First-principles data

When Hf2RuNb2N5 [R3m] is calculated with PET-OMat-S (machine-learned potential), the unit cell volume (hexagonal axes, Z = 3) is 331.2 Å³.

We ran PET-OMAD-S (machine-learned potential) on CdPbSTe [Pmm2] and found that its unit cell volume (4 atoms) is 116.9 Å³.

We ran DFT-PBEsol on Hg3CdS2Se2 [Cmm2] and found that its volume of the unit cell is 432.5 Å³, its number of atoms in the cell is 16 and its volume per atom is 27.03 Å³.

When Cs2TeBrCl5 [I4mm] is calculated with DFT-PBEsol, the cell volume (18 atoms) is 581.5 Å³.